InGa3Al2P6 (space group Cm)
functional: HSE06
mean bond length between the P site and its 4 nearest neighbours: 2.401 Å